Calculated properties

[PBE+D4] Rb2MgZnF6 (No. 123): conventional cell volume = 144.2 Å³, number of formula units Z = 1